First-principles data

rhombohedral SbI₃
functional: HSE06+D3
strongest IR peak position in HSE06: 86 cm-1
maximum IR mode intensity calculated with HSE06: 573 km/mol per formula unit
summed intensity of all IR-active modes per unit volume with the HSE06 hybrid functional: 6.20 km/mol per Å³
fraction of the total IR intensity in the strongest line (HSE06): 60 %
HSE06 maximum zone-center phonon frequency without the non-analytical term correction: 173 cm-1
experimental value: highest zone-centre phonon = 177 cm⁻¹ (powder, Au mode, dispersed in Nujol, infrared absorption)